Q: What does r²SCAN give for Ir-193 Moessbauer spectrometry of MgTi₂Ir₂CuAl₂ (space group P4̄m2)?
A: The mean IS (vs. metallic Ir) is 1.23 mm/s.

Task: estimate the r²SCAN result for Ir-193 Moessbauer spectrometry of La₂Ir₄GaSi₃ (space group P4̄m2).
Answer: mean IS (vs. metallic Ir) 0.60 mm/s

Task: estimate the r²SCAN result for the 193Ir Mössbauer spectrum of IrAlSi (space group Pmn21).
Answer: mean IS (vs. metallic Ir) 0.68 mm/s

Task: estimate the r²SCAN result for the 193Ir Mössbauer spectrum of Co4Ir5 (space group I4/mmm).
Answer: mean IS (vs. metallic Ir) 0.66 mm/s

Task: estimate the r²SCAN result for the 193Ir Mössbauer spectrum of Mn3FeIr4 (space group Pmmm).
Answer: mean IS (vs. metallic Ir) 0.66 mm/s

Task: estimate the r²SCAN result for the 193Ir Mössbauer spectrum of La2Ir4Ga3Ge (space group P-4m2).
Answer: mean IS (vs. metallic Ir) 0.45 mm/s

Q: What does r²SCAN give for Ir-193 Moessbauer spectrometry of Ca₂Ir₂ZnAl₃ (space group Cm)?
A: The mean IS (vs. metallic Ir) is 1.30 mm/s.

Task: estimate the r²SCAN result for Ir-193 Moessbauer spectrometry of LaIr₂Ge₂ (space group P4/nmm).
Answer: mean IS (vs. metallic Ir) 0.10 mm/s